Calculated properties

r2SCAN meta-GGA gives GdTeCl (Pmmn) a total spin moment of 0.00 μB/formula unit.
HSE06+D3 predicts that TeSe2 (P-3m1) has a total spin moment of 0.00 μB/formula unit.
DFT-LDA gives FePd (I41/amd) a total spin moment of 3.12 μB/formula unit.
r²SCAN+rVV10 predicts that Sb3TeS2 (P-3m1) has a total spin moment of 0.00 μB/formula unit.
r2SCAN meta-GGA gives CaPt3Be2 (P6/mmm) a total spin moment of 0.00 μB/formula unit.
r2SCAN meta-GGA predicts that RbHTe (P-3m1) has a total spin moment of 0.00 μB/formula unit.
r2SCAN meta-GGA gives HfPd intermetallic (Pnma) a total spin moment of 0.00 μB/formula unit.
r²SCAN+rVV10 predicts that the zirconium sulfide Zr3S (Cmcm) has a total spin moment of 0.00 μB/formula unit.
r2SCAN meta-GGA predicts that rock-salt BaTe has a total spin moment of 0.00 μB/formula unit.
r²SCAN+rVV10 gives Nb4InBi intermetallic (I4mm) a total spin moment of 0.00 μB/formula unit.
r2SCAN meta-GGA gives the calcium vanadium carbide CaVC (Cmme) a total spin moment of 0.00 μB/formula unit.
DFT (PBE) gives the calcium nickel oxide CaNiO2 (R-3m) (remark: other calculations of this phase find no net moment) a total spin moment of 2.0 μB/formula unit.